First-principles data

* Sc$_{2}$Cr$_{2}$O$_{7}$ in C2/m: derived from the RPA on the spins' coupling (on r²SCAN+U's orbitals) E$_{FM}$ − E$_{AFM}$ for the lowest antiparallel configuration (RPA) 68 meV per magnetic atom
* Sn$_{5}$Bi in P6/mmm: DFT (r2SCAN) resistivity–mean free path product along the worst axis 9.13 ×10⁻¹⁶ Ω m²
* CoPt$_{3}$Si$_{8}$ in Pm$\bar{3}$m: PET-OMat-S (machine-learned potential) ΔE$_{f}$ -0.45 eV/atom
* HfB$_{12}$(100)/RuAl(100) interface, coincidence cell 4: r²SCAN+rVV10 work of interfacial separation 5.76 J/m², shortest interfacial contact distance 2.00 Å, work function difference (HfB$_{12}$ minus RuAl) -0.457 eV